DFT results

## BaPd2Ge (#59)
DFT (r2SCAN) results
imaginary part of the interband dielectric function at 0.5 eV: 20
imaginary part of the interband dielectric function at 0.75 eV: 34
imaginary part of the interband dielectric function at 1 eV: 24
imaginary part of the interband dielectric function at 1.25 eV: 19
imaginary part of the interband dielectric function at 1.5 eV: 15
imaginary part of the interband dielectric function at 2 eV: 12

## Sc2Ru2In (Immm)
DFT (r2SCAN) results
imaginary part of the interband dielectric function at 0.5 eV: 40
imaginary part of the interband dielectric function at 0.75 eV: 30
imaginary part of the interband dielectric function at 1 eV: 29
imaginary part of the interband dielectric function at 1.25 eV: 33
imaginary part of the interband dielectric function at 1.5 eV: 28
imaginary part of the interband dielectric function at 2 eV: 21